DFT results

formula  space group  system  theory  magnetic-ion character at the poorer band edge in DMFT, set to 0 if gapless or if a wide band determines the gap [%]  electronic heat capacity coefficient by DMFT [mJ/(mol K²)]
orthorhombic LaLiNi  Pnma, No. 62  double counting: fixed, bands: pbesol, kelvin: 600  PBEsol+DMFT at 600 K with a fixed double counting  0.00  5.13